| Formula | System | Functional | Seebeck coefficient at 300 K (doping 1e+18 per cm³) [μV/K] | Seebeck coefficient at 300 K (doping 1e+19 per cm³) [μV/K] | Seebeck coefficient at 300 K (doping 1e+20 per cm³) [μV/K] |
|---|---|---|---|---|---|
| elpasolite Rb2NaAlF6 | electron transport | HSE06 with spin–orbit coupling | -402 | -211 | -67 |